Computed values

| Compound | Symmetry | System | Theory | Remark | Result |
|---|---|---|---|---|---|
| Ce$_3$FeAlS$_7$ | P6$_3$ | - | HSE06 hybrid DFT | - | calculated direct band gap 2.84 eV |
| YHfIr$_2$ | P4/mmm | - | r2SCAN meta-GGA | - | ΔH$_f$ -1.01 eV per atom |
| K$_2$Ca$_4$USi$_4$O$_{16}$ | P-1 | - | r2SCAN meta-GGA | - | net magnetic moment μ 0.00 Bohr magnetons per atom |
| SiB$_3$ (110) [Imma] deposited on InGaP$_2$ (100) [P-4m2] [zincblende (110)] | - | - | r2SCAN+rVV10 | - | work of separation 2.07 J m⁻²; closest atomic contact across the interface 1.94 Å; interfacial dipole energy -0.84 eV |
| Cu2Ga2Se3S | C2 | holes | r2SCAN + SOC | The undoped crystal's own electrons and holes change the coefficient by 10 μV/K or more up to 10¹⁸ per cm³ at 900 K, and the second set's often at heavier doping and lower temperature too. Those values hang on the gap, and on giving electrons and holes the same relaxation time. r2SCAN usually makes a gap too narrow. HSE06 gives these bands a gap of 1.51 eV | S (600 K, doping 1e+18 cm⁻³) 630 uV/K; S (600 K, doping 1e+19 cm⁻³) 436 uV/K; S (600 K, doping 1e+20 cm⁻³) 258 uV/K; S (600 K, doping 1e+21 cm⁻³) 124 uV/K |
| TiCoGa | P-62m | - | r2SCAN meta-GGA | - | Ti-site V$_{zz}$ 0.79 ×10²¹ V/m²; η$_Q$(Ti) 0.62; Ti NQCC (absolute value) 4.73 MHz; highest ν$_{NQR}$(Ti) 0.973 MHz; Ga-site V$_{zz}$ 6.22 ×10²¹ V/m²; η$_Q$(Ga) 0.23 |
| Sr$_2$N | R-3m | - | r2SCAN+rVV10 | - | interlayer sliding barrier 0.64 meV/Å^2; barrier height for layer gliding (at the higher-barrier gap where there are two) 0.64 meV/Å^2 |
| TaV$_2$Nb$_2$Si$_{10}$ | I4/mmm | at 2.5 GPa | OFR2 | - | density of states within about 0.4 eV of the Fermi energy 0.367 states/eV per atom |
| Cu$_2$O (110) [Pn-3m]/XeIF$_7$ (112) [I4/m] junction | - | - | r2SCAN+rVV10 with HSE06 band edges | - | valence-band edge of the film above that of the substrate 2.52 eV; conduction-band edge of the film above that of the substrate -0.22 eV |
| Bi$_2$PS | R-3m | - | r2SCAN meta-GGA | - | mass per unit volume 7.983 g/cm^3; nearest-neighbor distance averaged over all atoms 2.912 Å; unit-cell parameter a 3.963 Å; unit-cell edge length c 22.07 Å; ⟨d⟩ from the P site to its 6 NNs 2.888 Å |
| ordered Rb$_{0.25}$Na$_{0.5}$Li$_{0.25}$H | Cmcm | - | r2SCAN meta-GGA | - | minimum Li–H interatomic distance 1.84 Å; minimum Na–H interatomic distance 2.32 Å; minimum Rb–H interatomic distance 2.92 Å |
| C5H6FN3O3 | P21/m | - | r2SCAN+rVV10 | - | ΔH$_f$ -0.59 eV per atom |
| CaAuSi | P-6m2 | - | r2SCAN meta-GGA | - | Fermi-level DOS projected onto Ca 3d orbitals (per eV per Ca atom) 0.26; Fermi-level DOS projected onto Au 5d orbitals (per eV per Au atom) 0.11; Fermi-level DOS projected onto Si 3p orbitals (per eV per Si atom) 0.65 |
| Zn$_3$SeS$_2$ | Cc | - | r2SCAN meta-GGA | signs depend on the cell's orientation | d$_{31}$ 0.5 pC/N; d$_{32}$ 0.5 pC/N; d$_{33}$ -1.0 pC/N; d$_{35}$ 0.0 pC/N |
| delafossite PdCoO2 | R-3m | +1.5% uniaxial strain along [1-100] | DFT (PBEsol) | - | minimum optical phonon frequency ω$_{min}$ at the Γ point (imaginary modes negative) 160.9 1/cm |
| ZnReCl$_6$(0001) surface | P-31c | - | r2SCAN+rVV10 | - | E$_{surf}$ 0.11 J m⁻² |